Simulation summary

CaPd$_5$ (P6/mmm) by r²SCAN, harmonic -> ratio of the lowest phonon gap's upper edge to its lower (1 if there is no gap) by r2SCAN 1, zero-point energy by r2SCAN 25.4 meV per atom, vibrational entropy at 298 K by r2SCAN 232.8 J/(mol K)
Ba$_4$Zr$_3$O$_{10}$ (I4/mmm) by r²SCAN, harmonic -> ratio of the lowest phonon gap's upper edge to its lower (1 if there is no gap) by r2SCAN 1.11, zero-point energy by r2SCAN 49.8 meV per atom, vibrational entropy at 298 K by r2SCAN 450 J/(mol K)
Li$_5$Pd$_4$Pt (P-6m2) by r²SCAN, harmonic -> ratio of the lowest phonon gap's upper edge to its lower (1 if there is no gap) by r2SCAN 1, zero-point energy by r2SCAN 43.3 meV per atom, vibrational entropy at 298 K by r2SCAN 281 J/(mol K)
Hf$_2$ZnN (Cmcm), element: Zn by r²SCAN, harmonic -> ratio of the lowest phonon gap's upper edge to its lower (1 if there is no gap) by r2SCAN 2.04, zero-point energy by r2SCAN 43.0 meV per atom, vibrational entropy at 298 K by r2SCAN 120.0 J/(mol K), mean frequency of Zn's vibrations by r2SCAN 148 cm⁻¹, mean force constant of Zn by r2SCAN 94 N/m
Na$_2$O$_2$ (P-62m) by r²SCAN, harmonic -> ratio of the lowest phonon gap's upper edge to its lower (1 if there is no gap) by r2SCAN 1.85, zero-point energy by r2SCAN 54.0 meV per atom, vibrational entropy at 298 K by r2SCAN 89.2 J/(mol K) [lab value: standard entropy 95 J/(mol K) (hexagonal, 298 K)]
Si$_7$N$_8$ (Imm2) by r²SCAN, harmonic -> ratio of the lowest phonon gap's upper edge to its lower (1 if there is no gap) by r2SCAN 1.02, zero-point energy by r2SCAN 107.4 meV per atom, vibrational entropy at 298 K by r2SCAN 159 J/(mol K)
Ba$_7$MgTa$_{16}$O$_{48}$ (Cm) by r²SCAN, harmonic -> ratio of the lowest phonon gap's upper edge to its lower (1 if there is no gap) by r2SCAN 1.06, zero-point energy by r2SCAN 65.8 meV per atom, vibrational entropy at 298 K by r2SCAN 1642 J/(mol K)
Na$_4$Li$_7$Cu$_3$SnTe$_9$ (C222$_1$) by r²SCAN, harmonic -> ratio of the lowest phonon gap's upper edge to its lower (1 if there is no gap) by r2SCAN 1.08, zero-point energy by r2SCAN 29.6 meV per atom, vibrational entropy at 298 K by r2SCAN 917 J/(mol K)
KNaBa7Al12O24Te (R3m) by r²SCAN, harmonic -> ratio of the lowest phonon gap's upper edge to its lower (1 if there is no gap) by r2SCAN 1.01, zero-point energy by r2SCAN 72.2 meV per atom, vibrational entropy at 298 K by r2SCAN 1007 J/(mol K)
Sc$_4$Si$_3$Se (Cmcm) by r²SCAN, harmonic -> ratio of the lowest phonon gap's upper edge to its lower (1 if there is no gap) by r2SCAN 1, zero-point energy by r2SCAN 43.5 meV per atom, vibrational entropy at 298 K by r2SCAN 200.0 J/(mol K)
Ti$_2$Cd (I4/mmm) by r²SCAN, harmonic -> ratio of the lowest phonon gap's upper edge to its lower (1 if there is no gap) by r2SCAN 1, zero-point energy by r2SCAN 33.4 meV per atom, vibrational entropy at 298 K by r2SCAN 94.5 J/(mol K)
ordered Hf$_{0.75}$Zr$_{0.25}$O$_2$ (I-42m) by r²SCAN, harmonic -> ratio of the lowest phonon gap's upper edge to its lower (1 if there is no gap) by r2SCAN 1, zero-point energy by r2SCAN 67.0 meV per atom, vibrational entropy at 298 K by r2SCAN 60.9 J/(mol K)
MgHgTeSe (R3m) by r²SCAN+rVV10, harmonic -> ratio of the lowest phonon gap's upper edge to its lower (1 if there is no gap) by r2SCAN 1.36, zero-point energy by r2SCAN 24.3 meV per atom, vibrational entropy at 298 K by r2SCAN 177.2 J/(mol K)
AlSiCN (P3m1) by r²SCAN, harmonic -> ratio of the lowest phonon gap's upper edge to its lower (1 if there is no gap) by r2SCAN 1.07, zero-point energy by r2SCAN 105.1 meV per atom, vibrational entropy at 298 K by r2SCAN 36.4 J/(mol K)
LiTi$_4$N$_5$ (I4/m) by r²SCAN, harmonic -> ratio of the lowest phonon gap's upper edge to its lower (1 if there is no gap) by r2SCAN 1.04, zero-point energy by r2SCAN 77.3 meV per atom, vibrational entropy at 298 K by r2SCAN 138 J/(mol K)
Be2Nb2O7 (P-1) by r²SCAN, harmonic -> ratio of the lowest phonon gap's upper edge to its lower (1 if there is no gap) by r2SCAN 1.03, zero-point energy by r2SCAN 84.3 meV per atom, vibrational entropy at 298 K by r2SCAN 158 J/(mol K)
tetragonal TiH$_2$ by r²SCAN, harmonic -> ratio of the lowest phonon gap's upper edge to its lower (1 if there is no gap) by r2SCAN 3.03, zero-point energy by r2SCAN 170.1 meV per atom, vibrational entropy at 298 K by r2SCAN 26.4 J/(mol K) [lab value: standard entropy 29.7 J/(mol K) (298.15 K)]
Sr$_2$PdGe (Amm2) by r²SCAN, harmonic -> ratio of the lowest phonon gap's upper edge to its lower (1 if there is no gap) by r2SCAN 1.09, zero-point energy by r2SCAN 19.2 meV per atom, vibrational entropy at 298 K by r2SCAN 181.2 J/(mol K)
tetragonal zircon BiVO4 (I41/amd) by r²SCAN, harmonic -> ratio of the lowest phonon gap's upper edge to its lower (1 if there is no gap) by r2SCAN 1.61, zero-point energy by r2SCAN 63.5 meV per atom, vibrational entropy at 298 K by r2SCAN 147.6 J/(mol K)
LaPt6B2 (P6/mmm) by r²SCAN, harmonic -> ratio of the lowest phonon gap's upper edge to its lower (1 if there is no gap) by r2SCAN 2.27, zero-point energy by r2SCAN 39.5 meV per atom, vibrational entropy at 298 K by r2SCAN 303.3 J/(mol K)
Sc$_2$GeTe$_4$ (C2/m) by r²SCAN, harmonic -> ratio of the lowest phonon gap's upper edge to its lower (1 if there is no gap) by r2SCAN 1, zero-point energy by r2SCAN 21.6 meV per atom, vibrational entropy at 298 K by r2SCAN 300.3 J/(mol K)
orthorhombic LaInO$_3$, element: O by r²SCAN, harmonic -> ratio of the lowest phonon gap's upper edge to its lower (1 if there is no gap) by r2SCAN 1.03, zero-point energy by r2SCAN 52.7 meV per atom, vibrational entropy at 298 K by r2SCAN 120.5 J/(mol K), mean frequency of O's vibrations by r2SCAN 369 cm⁻¹, mean force constant of O by r2SCAN 147 N/m, root-mean-square displacement of O along one axis at 0 K by r2SCAN 0.0597 Å
Zn3Hf2O7 (Cmc21) by r²SCAN, harmonic -> ratio of the lowest phonon gap's upper edge to its lower (1 if there is no gap) by r2SCAN 1.04, zero-point energy by r2SCAN 59.7 meV per atom, vibrational entropy at 298 K by r2SCAN 266 J/(mol K)
antiperovskite La$_3$SnN by r²SCAN, harmonic -> ratio of the lowest phonon gap's upper edge to its lower (1 if there is no gap) by r2SCAN 1.44, zero-point energy by r2SCAN 24.6 meV per atom, vibrational entropy at 298 K by r2SCAN 207.5 J/(mol K)
spinel Dy$_2$MgS$_4$ by r²SCAN, harmonic -> ratio of the lowest phonon gap's upper edge to its lower (1 if there is no gap) by r2SCAN 1.08, zero-point energy by r2SCAN 36.6 meV per atom, vibrational entropy at 298 K by r2SCAN 214.9 J/(mol K)
Tm$_2$AlTe (Cmcm) by r²SCAN, harmonic -> ratio of the lowest phonon gap's upper edge to its lower (1 if there is no gap) by r2SCAN 1.08, zero-point energy by r2SCAN 25.4 meV per atom, vibrational entropy at 298 K by r2SCAN 158.8 J/(mol K)
Co$_2$Mn$_7$N$_9$ (C2/m) by r²SCAN, harmonic -> ratio of the lowest phonon gap's upper edge to its lower (1 if there is no gap) by r2SCAN 1, zero-point energy by r2SCAN 60.1 meV per atom, vibrational entropy at 298 K by r2SCAN 331 J/(mol K), harmonic heat capacity per volume at 298 K by r2SCAN 3.79 MJ/(m³·K)
Ba3Ta2O7 (I4/mmm) by r²SCAN+rVV10, harmonic -> ratio of the lowest phonon gap's upper edge to its lower (1 if there is no gap) by r2SCAN 1.13, zero-point energy by r2SCAN 53.4 meV per atom, vibrational entropy at 298 K by r2SCAN 293 J/(mol K)
SrGe2 (I41/amd) by r²SCAN, harmonic -> ratio of the lowest phonon gap's upper edge to its lower (1 if there is no gap) by r2SCAN 1.16, zero-point energy by r2SCAN 22.1 meV per atom, vibrational entropy at 298 K by r2SCAN 125.4 J/(mol K)
pyrite-type MgTe$_2$ (Pa-3), element: Te by r²SCAN+rVV10, harmonic -> ratio of the lowest phonon gap's upper edge to its lower (1 if there is no gap) by r2SCAN 1.7, zero-point energy by r2SCAN 25.0 meV per atom, vibrational entropy at 298 K by r2SCAN 119.4 J/(mol K), mean frequency of Te's vibrations by r2SCAN 102 cm⁻¹, mean force constant of Te by r2SCAN 96 N/m, root-mean-square displacement of Te along one axis at 0 K by r2SCAN 0.0401 Å
AcFeO$_3$ (Imma), element: O by harmonic phonons (r²SCAN, with PBEsol+U's Born charges) -> ratio of the lowest phonon gap's upper edge to its lower (1 if there is no gap) by r2SCAN 1.06, zero-point energy by r2SCAN 53.1 meV per atom, vibrational entropy at 298 K by r2SCAN 122.0 J/(mol K), harmonic heat capacity at 298 K by r2SCAN 104.0 J/(mol K), mean frequency of O's vibrations by r2SCAN 361 cm⁻¹, mean force constant of O by r2SCAN 144 N/m
Ti4GaC2 (P63/mmc) by r²SCAN, harmonic -> ratio of the lowest phonon gap's upper edge to its lower (1 if there is no gap) by r2SCAN 1.05, zero-point energy by r2SCAN 64.1 meV per atom, vibrational entropy at 298 K by r2SCAN 137.2 J/(mol K), harmonic heat capacity per volume at 298 K by r2SCAN 2.402 MJ/(m³·K)